Simulation summary

With PET-OMAD-S (machine-learned potential), we obtain for Sc6S5 (C2/m) a formation energy of -1.85 eV/atom.

With DFT-r2SCAN, we obtain for tetragonal La2Zn2AsSbO2 (P4mm, #99) a formation energy of -2.01 eV/atom.

Calculations on ferroelectric LiNbO3 with optB88-vdW yield a formation energy of -2.83 eV/atom. Measurements on it find a formation enthalpy of -1338 kJ/mol.

Calculations on monoclinic NiTeO4 (P21/c, #14) with DFT-HSE06 yield a formation energy of -1.14 eV/atom.

With r2SCAN+rVV10, we obtain for ZnIn2Te4 (I-4) a formation energy of -0.47 eV/atom.

Calculations on tetragonal AgY3As2Te2 (P-4m2, #115) with PET-MAD-S 1.6 (machine-learned potential) yield a formation energy of -1.12 eV/atom.

Calculations on monoclinic NaTlNpCl5 (C2/c, #15) with r2SCAN+U yield a formation energy of -1.98 eV/atom.

With DFT-PBEsol, we obtain for trigonal Ti2Ru (P-3m1, #164) a formation energy of -0.47 eV/atom.

Calculations on triclinic C12H20N2O5 (P-1, #2) with r2SCAN+rVV10 yield a formation energy of -0.37 eV/atom.

With DFT-r2SCAN, we obtain for TlCrO4Br (C2/m) a formation energy of -1.28 eV/atom.

Calculations on trigonal Zn2LaAs2 (P-3m1, #164) with r2SCAN+SOC yield a formation energy of -0.81 eV/atom.

Calculations on monoclinic Sr2HfZrO6 (Cm, #8) with r2SCAN+D3(BJ)-ATM yield a formation energy of -3.54 eV/atom.

With rMS-RPBEl, we obtain for monoclinic Sc3PTe2 (C2/c, #15) (remark: doubtful: it includes the strain energy of another functional's geometry) a formation energy of -1.30 eV/atom.

Calculations on Ta2CrMn2Co (C2/m) with DFT-PBEsol yield a formation energy of -0.24 eV/atom.

With DFT-r2SCAN, we obtain for monoclinic Sr5Hg2 (C2/c, #15) a formation energy of -0.36 eV/atom.

With LAK, we obtain for rhombohedral V2O3 a formation energy of -2.73 eV/atom. Measurements on it find a formation enthalpy of -296 kcal/mol (298 K).

With DFT-r2SCAN, we obtain for Ti2Cr4Ge3C3 (C2/c) a formation energy of -0.34 eV/atom.

With DFT-HSE06, we obtain for orthorhombic In4Co (Ibam, #72) (remark: doubtful: it includes the strain energy of another functional's geometry) a formation energy of 0.10 eV/atom.

Calculations on RbOsOCl4 (C2/m) with r2SCAN+rVV10 yield a formation energy of -1.28 eV/atom.

With DFT-r2SCAN, we obtain for tetragonal TiCrCu4Al2 (P4/mmm, #123) a formation energy of -0.20 eV/atom.

With SevenNet-l3i5 (machine-learned potential), we obtain for tetragonal BaAu3Ge (I4mm, #107) a formation energy of -0.54 eV/atom.

Calculations on trigonal Cr5Se6S2 (P-3m1, #164) with DFT-r2SCAN yield a formation energy of -0.81 eV/atom.

With DFT-r2SCAN, we obtain for rhombohedral Bi3Ir8Sb5Se6S2 (R3, #146) a formation energy of -0.45 eV/atom.

Calculations on orthorhombic Mn2Ni5As3 (Cmc21, #36) with DFT-r2SCAN yield a formation energy of -0.28 eV/atom.